Calculated properties

| compound | symmetry | system | method | remark | result |
|---|---|---|---|---|---|
| LiCuO | No. 139 | Cl$_{O}$ | r2SCAN with HSE06 band edges | - | ZPL (h⁺ capture at q = 0) 1.19 eV; d$_{FC}$ (hole capture, initial charge state 0) 0.19 eV; mean phonon energy of the q → q + 1 hole-capture transition with q = 0 58 meV; HR factor S, lower limit (h⁺ capture, charge state 0) 3.3; classical nonradiative hole-trapping barrier (defect charge 0 before capture) 1.26 eV; vertical emission energy for radiative hole capture by the 0 state 0.99 eV |
| Ba2Ho(BO3)2Cl | P21/m | Cl vacancy | r2SCAN with HSE06 band edges | - | ZPL (h⁺ capture at q = 0) 4.07 eV; d$_{FC}$ (hole capture, initial charge state 0) 0.96 eV; mean phonon energy of the q → q + 1 hole-capture transition with q = 0 35 meV; HR factor S, lower limit (h⁺ capture, charge state 0) 27.5; classical nonradiative hole-trapping barrier (defect charge 0 before capture) 2.54 eV; vertical emission energy for radiative hole capture by the 0 state 3.12 eV |
| MgCN$_{2}$ | No. 194 | Cu$_{Mg}$ | r2SCAN with HSE06 band edges | - | ZPL of the conduction-band-to-defect transition (initial charge state 0) 2.71 eV; Franck-Condon shift d$_{FC}$ for capture of an electron by a center of charge 0 0.79 eV; avg. phonon energy (e⁻ capture at q = 0) 98 meV; Huang–Rhys factor (lower bound) for electron capture in the 0 charge state 8.1; classical electron capture barrier ΔE$_{b}$ (initial charge 0) 1.16 eV; E$_{em}$ (radiative e⁻ capture, initial charge 0) 1.92 eV |
| K$_{3}$Ge(OH)S$_{3}$·H$_{2}$O | No. 2 | V$_{S}$, Wyck. 2i, x/a = 0.23, y/b = 0.27, z/c = 0.91 | r2SCAN with HSE06 band edges | further charges may be stable | ZPL of the conduction-band-to-defect transition (initial charge state +2) 2.15 eV; Franck-Condon shift d$_{FC}$ for capture of an electron by a center of charge +2 1.49 eV |
| Dion–Jacobson layered perovskite CsBa$_{2}$Ta$_{3}$O$_{10}$ | - | O$_{i}$ | r2SCAN with HSE06 band edges | - | ZPL of the conduction-band-to-defect transition (initial charge state +1) 1.92 eV; Franck-Condon shift d$_{FC}$ for capture of an electron by a center of charge +1 1.62 eV; avg. phonon energy (e⁻ capture at q = +1) 58 meV; Huang–Rhys factor (lower bound) for electron capture in the +1 charge state 27.7; classical electron capture barrier ΔE$_{b}$ (initial charge +1) 0.01 eV |
| Zn$_{3}$TeS$_{2}$ | No. 9 | V$_{S}$, Wyckoff site 4a, x = 0.4, y = 0.26, z = 0.64 | r2SCAN with HSE06 band edges | - | ZPL (h⁺ capture at q = +1) 1.65 eV; mean phonon energy of the q → q + 1 hole-capture transition with q = +1 13 meV; classical nonradiative hole-trapping barrier (defect charge +1 before capture) 0.11 eV |
| ordered BeTe$_{0.5}$Se$_{0.5}$ | No. 122 | Se$_{i}$ | r2SCAN with HSE06 band edges | - | ZPL of the conduction-band-to-defect transition (initial charge state +2) 2.50 eV; Franck-Condon shift d$_{FC}$ for capture of an electron by a center of charge +2 0.78 eV; E$_{em}$ (radiative e⁻ capture, initial charge +2) 1.72 eV; luminescence band width at 300 K for capture of an electron by the defect with charge +2 0.49 eV |
| Al$_{11}$O$_{15}$N | No. 1 | O$_{i}$ | r2SCAN with HSE06 band edges | - | ZPL (h⁺ capture at q = -1) 3.10 eV; d$_{FC}$ (hole capture, initial charge state -1) 2.44 eV; mean phonon energy of the q → q + 1 hole-capture transition with q = -1 37 meV; HR factor S, lower limit (h⁺ capture, charge state -1) 66.3; classical nonradiative hole-trapping barrier (defect charge -1 before capture) 0.04 eV |
| Mg3MoN4 | Pmn21 | Mo on N's site, site 2a at 0 0.83 0.14 | r2SCAN with HSE06 band edges | further charges may be stable | ZPL (h⁺ capture at q = +1) 2.57 eV; d$_{FC}$ (hole capture, initial charge state +1) 0.62 eV; vertical emission energy for radiative hole capture by the +1 state 1.95 eV; 300 K emission peak width (FWHM) for capture of a VBM hole by the +1 charge state 0.47 eV |
| BaY$_{2}$O$_{4}$ | No. 62 | Y$_{i}$ | DD-RSH-CAM | further charges may be stable | ZPL (h⁺ capture at q = +2) 5.33 eV; d$_{FC}$ (hole capture, initial charge state +2) 0.93 eV; mean phonon energy of the q → q + 1 hole-capture transition with q = +2 54 meV; classical nonradiative hole-trapping barrier (defect charge +2 before capture) 5.22 eV; vertical emission energy for radiative hole capture by the +2 state 4.41 eV; 300 K emission peak width (FWHM) for capture of a VBM hole by the +2 charge state 0.60 eV |
| Ca(SCN)$_{2}$ | No. 15 | Li$_{Ca}$ | r2SCAN with HSE06 band edges | further charges may be stable | ZPL of the conduction-band-to-defect transition (initial charge state 0) 3.56 eV; Franck-Condon shift d$_{FC}$ for capture of an electron by a center of charge 0 0.91 eV; avg. phonon energy (e⁻ capture at q = 0) 53 meV; Huang–Rhys factor (lower bound) for electron capture in the 0 charge state 17.1; classical electron capture barrier ΔE$_{b}$ (initial charge 0) 1.94 eV; E$_{em}$ (radiative e⁻ capture, initial charge 0) 2.66 eV |
| K$_{2}$HfH$_{6}$ | No. 189 | V$_{K}$ | r2SCAN with HSE06 band edges | further charges may be stable | ZPL of the conduction-band-to-defect transition (initial charge state 0) 3.47 eV; Franck-Condon shift d$_{FC}$ for capture of an electron by a center of charge 0 2.19 eV; avg. phonon energy (e⁻ capture at q = 0) 76 meV; Huang–Rhys factor (lower bound) for electron capture in the 0 charge state 29.0; classical electron capture barrier ΔE$_{b}$ (initial charge 0) 0.19 eV; E$_{em}$ (radiative e⁻ capture, initial charge 0) 1.28 eV |
| CdGa$_{4}$Sb$_{4}$Se | No. 160 | V$_{Sb}$, Wyckoff site 3a, x = 0, y = 0, z = 0.95 | r2SCAN+rVV10 with HSE06 band edges | further charges may be stable | ZPL of the conduction-band-to-defect transition (initial charge state 0) 0.61 eV; Franck-Condon shift d$_{FC}$ for capture of an electron by a center of charge 0 0.22 eV; avg. phonon energy (e⁻ capture at q = 0) 17 meV; Huang–Rhys factor (lower bound) for electron capture in the 0 charge state 12.6; classical electron capture barrier ΔE$_{b}$ (initial charge 0) 0.18 eV; E$_{em}$ (radiative e⁻ capture, initial charge 0) 0.40 eV |
| ZrOS | No. 198 | S$_{O}$ | r2SCAN with HSE06 band edges | further charges may be stable | ZPL of the conduction-band-to-defect transition (initial charge state +1) 2.69 eV; Franck-Condon shift d$_{FC}$ for capture of an electron by a center of charge +1 0.39 eV; avg. phonon energy (e⁻ capture at q = +1) 37 meV; E$_{em}$ (radiative e⁻ capture, initial charge +1) 2.30 eV |
| bismoclite (BiOCl) | - | O$_{i}$ | r2SCAN+rVV10 with HSE06 band edges | - | ZPL (h⁺ capture at q = -2) 2.34 eV; d$_{FC}$ (hole capture, initial charge state -2) 1.22 eV; vertical emission energy for radiative hole capture by the -2 state 1.12 eV; 300 K emission peak width (FWHM) for capture of a VBM hole by the -2 charge state 0.63 eV |
| Mg2GeS4 | Pnma | Fe on Mg's site, site 4a at 0 0 0 | r2SCAN with HSE06 band edges | - | ZPL of the conduction-band-to-defect transition (initial charge state +1) 2.31 eV; Franck-Condon shift d$_{FC}$ for capture of an electron by a center of charge +1 0.30 eV; avg. phonon energy (e⁻ capture at q = +1) 39 meV; Huang–Rhys factor (lower bound) for electron capture in the +1 charge state 7.5; classical electron capture barrier ΔE$_{b}$ (initial charge +1) 3.41 eV; E$_{em}$ (radiative e⁻ capture, initial charge +1) 2.01 eV |
| CuAlGeS$_{4}$ | No. 82 | V$_{Ge}$ | r2SCAN with HSE06 band edges | further charges may be stable | ZPL (h⁺ capture at q = -1) 2.01 eV; d$_{FC}$ (hole capture, initial charge state -1) 0.90 eV; mean phonon energy of the q → q + 1 hole-capture transition with q = -1 17 meV; HR factor S, lower limit (h⁺ capture, charge state -1) 52.9; classical nonradiative hole-trapping barrier (defect charge -1 before capture) 0.34 eV; vertical emission energy for radiative hole capture by the -1 state 1.11 eV |
| YBi(PO$_{4}$)$_{2}$ | No. 119 | Sn$_{Bi}$ | r2SCAN with HSE06 band edges | further charges may be stable | ZPL of the conduction-band-to-defect transition (initial charge state 0) 3.54 eV; Franck-Condon shift d$_{FC}$ for capture of an electron by a center of charge 0 1.35 eV; avg. phonon energy (e⁻ capture at q = 0) 71 meV; Huang–Rhys factor (lower bound) for electron capture in the 0 charge state 18.9; E$_{em}$ (radiative e⁻ capture, initial charge 0) 2.19 eV |
| BaTiO3 | Amm2 | O vacancy, site 4e at 0.5 0.24 0.27 | r2SCAN with HSE06 band edges | further charges may be stable; By its imaginary polar vibration the perfect crystal would distort at 0 K, and these numbers are for the undistorted form | ZPL (h⁺ capture at q = +1) 3.54 eV |
| cotunnite-type CaH2 | Pnma | interstitial Ca | r2SCAN with HSE06 band edges | - | ZPL (h⁺ capture at q = +1) 2.92 eV; d$_{FC}$ (hole capture, initial charge state +1) 0.53 eV; mean phonon energy of the q → q + 1 hole-capture transition with q = +1 70 meV; classical nonradiative hole-trapping barrier (defect charge +1 before capture) 2.73 eV; vertical emission energy for radiative hole capture by the +1 state 2.40 eV; 300 K emission peak width (FWHM) for capture of a VBM hole by the +1 charge state 0.48 eV |
| wurtzite SiC | - | Co$_{Si}$ | DFT-HSE06 | - | ZPL (h⁺ capture at q = -2) 1.66 eV; d$_{FC}$ (hole capture, initial charge state -2) 0.29 eV; mean phonon energy of the q → q + 1 hole-capture transition with q = -2 86 meV; HR factor S, lower limit (h⁺ capture, charge state -2) 3.4; classical nonradiative hole-trapping barrier (defect charge -2 before capture) 1.62 eV; vertical emission energy for radiative hole capture by the -2 state 1.37 eV |
| benitoite-type KMgP$_{3}$O$_{9}$ | - | Cl$_{O}$, 12l Wyckoff site, x = 0.07, y = 0.41, z = 0.12 | r2SCAN with HSE06 band edges | - | ZPL (h⁺ capture at q = -1) 3.69 eV; d$_{FC}$ (hole capture, initial charge state -1) 1.62 eV; vertical emission energy for radiative hole capture by the -1 state 2.06 eV; 300 K emission peak width (FWHM) for capture of a VBM hole by the -1 charge state 0.78 eV |
| Ba3SrZn2W2O12 | R3m | V on Zn's site, site 3a at 0 0 0.12 | r2SCAN with HSE06 band edges | further charges may be stable | ZPL (h⁺ capture at q = +2) 2.71 eV; d$_{FC}$ (hole capture, initial charge state +2) 1.20 eV; mean phonon energy of the q → q + 1 hole-capture transition with q = +2 71 meV; HR factor S, lower limit (h⁺ capture, charge state +2) 17.0; classical nonradiative hole-trapping barrier (defect charge +2 before capture) 0.47 eV; vertical emission energy for radiative hole capture by the +2 state 1.50 eV |
| wurtzite-stannite Cu$_{2}$HgSiS$_{4}$ | - | Ni$_{Cu}$ | r2SCAN with HSE06 band edges | - | ZPL (h⁺ capture at q = 0) 0.86 eV; d$_{FC}$ (hole capture, initial charge state 0) 0.12 eV; vertical emission energy for radiative hole capture by the 0 state 0.73 eV; 300 K emission peak width (FWHM) for capture of a VBM hole by the 0 charge state 0.19 eV |
| C$_{16}$H$_{6}$O$_{8}$Pb$_{2}$ | No. 12 | V$_{H}$, on the 8j site with fractional coordinates 0.09, 0.38, 0.72 | r2SCAN+rVV10 with HSE06 band edges | - | ZPL of the conduction-band-to-defect transition (initial charge state +1) 1.70 eV; Franck-Condon shift d$_{FC}$ for capture of an electron by a center of charge +1 1.31 eV |
| YBiO$_{4}$ | No. 13 | N$_{O}$, at (x, y, z) = (0.25, 0.45, 0.98), Wyckoff 4g | r2SCAN with HSE06 band edges | further charges may be stable | ZPL (h⁺ capture at q = -1) 1.86 eV; d$_{FC}$ (hole capture, initial charge state -1) 0.47 eV; mean phonon energy of the q → q + 1 hole-capture transition with q = -1 43 meV; HR factor S, lower limit (h⁺ capture, charge state -1) 10.8; classical nonradiative hole-trapping barrier (defect charge -1 before capture) 1.05 eV; vertical emission energy for radiative hole capture by the -1 state 1.40 eV |
| ordered ZnSe$_{0.875}$S$_{0.125}$ | No. 216 | S$_{i}$ | r2SCAN with HSE06 band edges | - | ZPL of the conduction-band-to-defect transition (initial charge state +1) 2.16 eV; Franck-Condon shift d$_{FC}$ for capture of an electron by a center of charge +1 0.28 eV; avg. phonon energy (e⁻ capture at q = +1) 33 meV; Huang–Rhys factor (lower bound) for electron capture in the +1 charge state 8.6; classical electron capture barrier ΔE$_{b}$ (initial charge +1) 3.10 eV; E$_{em}$ (radiative e⁻ capture, initial charge +1) 1.87 eV |
| PbTi$_{3}$O$_{7}$ | No. 11 | Mn$_{Ti}$, Wyckoff position 2e at (0.55, 0.25, 0.9) | r2SCAN with HSE06 band edges | - | ZPL (h⁺ capture at q = -1) 1.82 eV; d$_{FC}$ (hole capture, initial charge state -1) 1.18 eV; mean phonon energy of the q → q + 1 hole-capture transition with q = -1 63 meV; HR factor S, lower limit (h⁺ capture, charge state -1) 18.8; classical nonradiative hole-trapping barrier (defect charge -1 before capture) 0.09 eV |
| BaZn$_{3}$V$_{2}$O$_{8}$(OH)$_{2}$ | No. 166 | Vac$_{O}$, site multiplicity 18, Wyckoff letter h, frac. coords 0.16 0.84 0.56 | r2SCAN with HSE06 band edges | further charges may be stable; By its imaginary polar vibration the perfect crystal would distort at 0 K, and these numbers are for the undistorted form | ZPL (h⁺ capture at q = +1) 3.07 eV; d$_{FC}$ (hole capture, initial charge state +1) 0.88 eV; mean phonon energy of the q → q + 1 hole-capture transition with q = +1 78 meV; HR factor S, lower limit (h⁺ capture, charge state +1) 11.3; classical nonradiative hole-trapping barrier (defect charge +1 before capture) 1.37 eV; vertical emission energy for radiative hole capture by the +1 state 2.19 eV |
| ordered Mg$_{0.5}$Zn$_{0.5}$S | No. 115 | Li$_{Mg}$ | r2SCAN with HSE06 band edges | - | ZPL of the conduction-band-to-defect transition (initial charge state 0) 2.92 eV; Franck-Condon shift d$_{FC}$ for capture of an electron by a center of charge 0 0.58 eV; avg. phonon energy (e⁻ capture at q = 0) 32 meV; Huang–Rhys factor (lower bound) for electron capture in the 0 charge state 18.2; classical electron capture barrier ΔE$_{b}$ (initial charge 0) 2.37 eV; E$_{em}$ (radiative e⁻ capture, initial charge 0) 2.34 eV |
| tungstenite (WS$_{2}$) | No. 194 | Ni$_{W}$ | r2SCAN+rVV10 with HSE06 band edges | - | ZPL of the conduction-band-to-defect transition (initial charge state 0) 0.88 eV; Franck-Condon shift d$_{FC}$ for capture of an electron by a center of charge 0 0.08 eV; avg. phonon energy (e⁻ capture at q = 0) 26 meV; Huang–Rhys factor (lower bound) for electron capture in the 0 charge state 3.0; classical electron capture barrier ΔE$_{b}$ (initial charge 0) 2.06 eV; E$_{em}$ (radiative e⁻ capture, initial charge 0) 0.80 eV |
| Ca$_{2}$LaNbO$_{6}$ | No. 7 | Ca$_{La}$ | r2SCAN with HSE06 band edges | - | ZPL of the conduction-band-to-defect transition (initial charge state 0) 4.08 eV; Franck-Condon shift d$_{FC}$ for capture of an electron by a center of charge 0 1.48 eV; avg. phonon energy (e⁻ capture at q = 0) 51 meV; Huang–Rhys factor (lower bound) for electron capture in the 0 charge state 29.2; classical electron capture barrier ΔE$_{b}$ (initial charge 0) 1.15 eV; E$_{em}$ (radiative e⁻ capture, initial charge 0) 2.60 eV |